Simulation summary

| formula | symmetry | theory | remark | K/G | vl [km s⁻¹] | S-wave velocity VS [km s⁻¹] | mean acoustic wave velocity [km s⁻¹] | Debye temp. [K] | κ_min [W m-1 K-1] |
|---|---|---|---|---|---|---|---|---|---|
| Dy2SrS4 | Pnma, No. 62 | r²SCAN | - | 1.85 | 4.59 | 2.57 | 2.86 | 294 | 0.64 |
| BaRh2GaP | I4mm | r²SCAN | metallic, and in good metals electrons carry most of the heat | 1.63 | 4.33 | 2.52 | 2.79 | 303 | 0.69 |
| CrZnY2O6 | P-1, No. 2 | r2SCAN+U | - | 3.05 | 6.43 | 3.07 | 3.45 | 460 | 1.4 |
| RhNiSc2 | Fm-3m, No. 225 | r²SCAN | metallic, and in good metals electrons carry most of the heat | 3.17 | 5.39 | 2.54 | 2.86 | 337 | 0.91 |
| AuLiS | Fddd, No. 70 | r²SCAN | - | 3.37 | 2.96 | 1.37 | 1.54 | 172 | 0.44 |
| FeMn2Sr3O9 | P-3m1, No. 164 | r2SCAN+U | metallic, and in good metals electrons carry most of the heat | 1.63 | 7.51 | 4.37 | 4.84 | 640 | 1.8 |
| Rh4Fe3Si | I4/mmm, No. 139 | r²SCAN | metallic, and in good metals electrons carry most of the heat | 2.49 | 5.93 | 3.03 | 3.40 | 429 | 1.2 |
| CuHg2BSe4 | I-4 | r²SCAN | - | 2.71 | 3.69 | 1.83 | 2.06 | 217 | 0.51 |